Simulation summary

According to r²SCAN, BaLaAg2 (Pmn21) has a heat of formation of -0.23 eV atom⁻¹.

At the GGA-PBEsol level, Ba₂SrMgSe₂S₂ (Pm) (3/3 superlattice) shows a heat of formation of -1.82 eV atom⁻¹.

According to r²SCAN, InGaN₂ (Pmc2₁) has a heat of formation of -0.34 eV atom⁻¹.

According to r²SCAN, SrMgAu (Pnma) has a heat of formation of -0.63 eV atom⁻¹.

At the r2SCAN+rVV10 level, C8H7NO3S (P21/m) shows a heat of formation of -0.27 eV atom⁻¹.

According to rev-vdW-DF2, Ge6HfSe8 (R-3) has a heat of formation of -0.39 eV atom⁻¹.

In the lab, ZrTiO4 (Pbcn) shows a formation enthalpy of -3.4964 eV/atom (298 K). According to GGA-PBEsol, zirconium titanate (ZrTiO₄) (Pmmm) has a heat of formation of -3.26 eV atom⁻¹.

At the r²SCAN level, ScPd₆Sn (P4/mmm) shows a heat of formation of -0.68 eV atom⁻¹.

At the r²SCAN level, TiW₃ (Fm-3m) shows a heat of formation of -0.04 eV atom⁻¹.

According to r2SCAN+rVV10, Rb2LiUSe4 (P2/m) has a heat of formation of -1.43 eV atom⁻¹.

According to r2SCAN+rVV10, CuC₂N₂S₂ (P-1) has a heat of formation of 0.18 eV atom⁻¹.

At the BEEF-vdW level, Nb₂V₂PdIn (Cmm2) (2/2 superlattice) (remark: doubtful: it includes the strain energy of another functional's geometry) shows a heat of formation of -0.08 eV atom⁻¹.

According to PET-OMAD-S (machine-learned potential), TaW₃Mo₄ (Pmm2) has a heat of formation of 0.09 eV atom⁻¹.

According to r²SCAN, Y₃Pt₂ (P4/mbm) has a heat of formation of -1.11 eV atom⁻¹.

At the r²SCAN level, KCaCrO₄F (Pna2₁) shows a heat of formation of -2.63 eV atom⁻¹.

According to r2SCAN+U, LiPbCeBr6 (P-31c) has a heat of formation of -1.71 eV atom⁻¹.

At the r²SCAN level, DyHg₃ (P6₃/mmc) shows a heat of formation of -0.43 eV atom⁻¹.

At the r²SCAN level, K2SnSeTe (P21/m) shows a heat of formation of -0.98 eV atom⁻¹.

According to r2SCAN+rVV10, Y₃Bi₂As (I4/mmm) has a heat of formation of -1.32 eV atom⁻¹.

According to PET-OMat-S (machine-learned potential), Na₂PuCl₆ (C2/m) has a heat of formation of -1.97 eV atom⁻¹.

At the r²SCAN level, a random alloy of ZnS0.969O0.031 (F-43m) shows a heat of formation of -0.99 eV atom⁻¹.

At the r²SCAN level, K₄V₂O₅S₂ (C2/m) shows a heat of formation of -2.15 eV atom⁻¹.

According to r2SCAN+D3(BJ)-ATM, Ca2Ga4SO7 (R3m) has a heat of formation of -2.19 eV atom⁻¹.

At the OFR2 level, Zr3SiO (Cmcm) shows a heat of formation of -1.59 eV atom⁻¹.

According to r²SCAN, NaSc₅Ni₄Bi₄Te₂ (P3m1) has a heat of formation of -0.87 eV atom⁻¹.

At the r²SCAN level, PbAlOsO₆ (P312) shows a heat of formation of -1.71 eV atom⁻¹.

At the GGA-PBEsol level, H₄MnBi₃NS₆ (R3) shows a heat of formation of -0.34 eV atom⁻¹.

At the r²SCAN level, Ba₂PdTiO₆ (Fm-3m) shows a heat of formation of -2.50 eV atom⁻¹.

According to HSE, VCrC (P3m1) has a heat of formation of -0.01 eV atom⁻¹.

At the r²SCAN level, Li₃LaSe₃ (R-3) shows a heat of formation of -1.73 eV atom⁻¹.

At the GGA-PBEsol level, Cu₂SiTe₃ (Imm2) shows a heat of formation of -0.04 eV atom⁻¹.

At the GGA-PBEsol level, Ca₂ZrBiO₆ (P2₁/c) shows a heat of formation of -2.64 eV atom⁻¹.